r2SCAN+rVV10 predicts that Pd(SO4)2 [C2/m] has a lattice vibrational entropy at 50 K of 21 J/(mol K), a lattice vibrational entropy at 100 K of 54 J/(mol K), a lattice vibrational entropy at 200 K of 122 J/(mol K), a lattice vibrational entropy at 298 K of 183 J/(mol K), a lattice vibrational entropy at 600 K of 327 J/(mol K) and a lattice vibrational entropy at 1000 K of 452 J/(mol K).

DFT (r2SCAN) predicts that SrCaPtZn [Amm2] has an energy above hull (E_hull) of 23 meV per atom, an energy of cohesion of 3.41 eV/atom, a DOS(E_F) of 0.56 per eV per atom, a γ_band of 5.24 mJ/(mol K²), a calculated density of 6.08 g/cm^3 and a formation energy per atom including spin-orbit coupling of -0.627 eV/atom.

harmonic phonons (r2SCAN+U, with PBEsol+U's Born charges) gives Ba3Mn7O10 [Pmmm] (element: O) an ω_upper/ω_lower of the lowest-lying phonon gap (r2SCAN+U, 1 if none) of 1, a zero-point energy (r2SCAN+U) of 46.3 meV per atom, a vibrational entropy at 298 K (r2SCAN+U) of 516 J/(mol K), a vibrational heat capacity C_v at 298 K from r2SCAN+U harmonic phonons of 434 J/(mol K), an average phonon frequency of O (r2SCAN+U) of 333 cm⁻¹ and a r2SCAN+U mean force constant of O of 117 N/m.

r2SCAN+rVV10 predicts that Sr2BiGaS5 [Cmc2_1] has a lattice vibrational entropy at 50 K of 36.9 J/(mol K), a lattice vibrational entropy at 100 K of 108.0 J/(mol K), a lattice vibrational entropy at 200 K of 224.1 J/(mol K), a lattice vibrational entropy at 298 K of 305.1 J/(mol K), a lattice vibrational entropy at 600 K of 455.4 J/(mol K) and a lattice vibrational entropy at 1000 K of 568.8 J/(mol K).

DFT (r2SCAN) predicts that RbNdW2O8 [C2/c] has a constant-volume heat capacity (Cv, 50 K) of 50 J/(mol K), a constant-volume heat capacity (Cv, 100 K) of 112 J/(mol K), a constant-volume heat capacity (Cv, 200 K) of 186 J/(mol K), a constant-volume heat capacity (Cv, 298 K) of 227 J/(mol K), a constant-volume heat capacity (Cv, 600 K) of 275 J/(mol K) and a constant-volume heat capacity (Cv, 1000 K) of 289 J/(mol K).

PET-OMAD-S (machine-learned potential) gives A15 Ta3Au a lowest optical-branch frequency at the BZ center (negative for an imaginary mode) of 71.47 cm⁻¹, a mean linear thermal expansivity at 300 K of 8.038 ×10⁻⁶ K⁻¹, an overall Grueneisen parameter (T = 300 K) of 2.018, a C_p at 300 K of 98.60 J/(mol K) and a S(298.15 K) of 168.12 J/(mol K).

DFT (r2SCAN) gives La4Ga2N [C2/m] an energy above hull (E_hull) of 59 meV per atom, an energy of cohesion of 4.56 eV/atom, a DOS(E_F) of 0.67 per eV per atom, a γ_band of 11.06 mJ/(mol K²) and a calculated density of 6.32 g/cm^3.

PBEsol+DMFT predicts that the LaRh2Si2 (100) surface [I4/mmm] (d_slab = 8.2 Å) has a coefficient of the T-linear term in the electronic heat capacity of 5.370 mJ/(mol K²).